First-principles data

| Formula | Space group | Functional | Remark | Result |
|---|---|---|---|---|
| PuIn3 | P4/mmm | SevenNet-0 (machine-learned potential) | not the ground state | unit cell volume 101.8 Å³; number of formula units Z 1 |
| Cu6 S4 Tl1 | I4/mmm, No. 139 | r2SCAN meta-GGA | - | cell volume V 366.7 Å³; number of formula units Z 2; volume per atom 16.67 Å³ |
| FeSi-type RuSi | P2_13, No. 198 | RPBE | - | volume of the unit cell 107.5 Å³; number of formula units Z 4 |
| Ge3 S8 Sr2 | C2/m, No. 12 | DFT (PBEsol) | - | volume of the unit cell 589.8 Å³; number of atoms in the cell 26 |
| Cl1 Cr1 O1 | Pmmn, No. 59 | LAK | - | unit cell volume (Z = 2) 97.50 Å³; volume per atom 16.25 Å³ |
| Al3 Cu1 | Pm-3m, No. 221 | PET-OMat-S (machine-learned potential) | - | unit cell volume (Z = 1) 60.16 Å³; volume per atom 15.04 Å³ |
| Cu2SiTe2S | Cc | r2SCAN+rVV10 | - | unit cell volume 537.8 Å³; number of formula units Z 4; volume per atom 22.41 Å³ |
| Ti1 V8 | C2/m, No. 12 | r2SCAN meta-GGA | - | conventional cell volume 254.2 Å³; number of atoms in the cell 18 |
| In1 Li1 Pd4 Si1 | P4/mmm, No. 123 | r2SCAN meta-GGA | - | conventional cell volume (Z = 1) 107.9 Å³ |
| Hf2 N4 Ti1 Zr1 | P4mm, No. 99 | SevenNet-l3i5 (machine-learned potential) | - | cell volume 91.35 Å³; number of formula units Z 1; volume per atom 11.42 Å³ |
| In2N | P3m1 | r2SCAN meta-GGA | - | volume of the conventional unit cell (78 atoms) 1506 Å³; volume per atom 19.31 Å³ |
| antiperovskite Ti3InN | - | HSE06 hybrid DFT | - | unit cell volume (Z = 1) 72.05 Å³ |
| LiNbO3 | P21/c | r2SCAN meta-GGA | - | unit cell volume (40 atoms) 480.0 Å³ |
| Li8 Pd1 | I4/mmm, No. 139 | r2SCAN meta-GGA | doubtful | volume of the unit cell 312.2 Å³; number of atoms in the cell 18 |
| Hf1 S8 Zr3 | P1, No. 1 | AM05 | - | unit cell volume 236.8 Å³; number of formula units Z 1 |
| Co3 V1 Y1 | Fm-3m, No. 225 | r2SCAN meta-GGA | - | volume of the conventional unit cell 1752 Å³; number of atoms in the cell 120 |
| LaAu5Ga2Sn | P4/mmm | r2SCAN meta-GGA | - | volume of the conventional unit cell 181.3 Å³; number of atoms in the cell 9 |
| CsCd2Sb2 | I4/mmm | r2SCAN+rVV10 | - | unit cell volume (Z = 2) 337.7 Å³; volume per atom 33.77 Å³ |
| Hg1 Mg1 Se2 | Pm, No. 6 | DFT (PBEsol) | - | volume of the unit cell 110.0 Å³; number of formula units Z 1 |
| NaNbO3 | Pm-3m | DFT (PBE) | - | volume of the unit cell (Z = 1) 62.76 Å³; volume per atom 12.55 Å³ |
| As5 Ga1 In4 | I-4, No. 82 | HSEsol | - | unit cell volume (20 atoms) 529.2 Å³; volume per atom 26.46 Å³ |
| C6 N22 Si6 Zr21 | P-3m1, No. 164 | DFT (PBEsol) | - | unit cell volume (Z = 1) 631.4 Å³; volume per atom 11.48 Å³ |
| H9 K2 Re1 | P-62m, No. 189 | r2SCAN+rVV10 | - | volume of the conventional unit cell (Z = 3) 419.0 Å³; volume per atom 11.64 Å³ |
| Fe17 O18 | P-1, No. 2 | r2SCAN+U | - | conventional cell volume (35 atoms) 362.2 Å³; volume per atom 10.35 Å³ |